Q: What does r2SCAN with spin–orbit coupling give for free holes in ordered In0.5Ga0.5F3 (space group R-3) (remark: The holes are so heavy that they may hop rather than move in bands, which the calculation assumes)?
A: The thermopower at 900 K for a doping level of 1e+18 cm⁻³ is 934 μV/K, the thermopower at 900 K for a doping level of 1e+19 cm⁻³ is 736 μV/K, the thermopower at 900 K for a doping level of 1e+20 cm⁻³ is 538 μV/K and the thermopower at 900 K for a doping level of 1e+21 cm⁻³ is 340 μV/K.